Computed values

[TASK] As1 Mg1 Na1 (P4/nmm, no. 129), +1% (001) biaxial strain: calculated Eg^dir = 3.087 eV
[r²SCAN+rVV10] Cu1 F6 Hg2 Sb1 (P-31m, no. 162): lowest plasma energy Ep over electric-field directions = 0.08 eV, fraction of incident solar radiation absorbed by a flat surface = 48 %, negative of the ratio of the real to the imaginary part of the permittivity at 633 nm = 1.15, 633 nm reflectivity = 50 %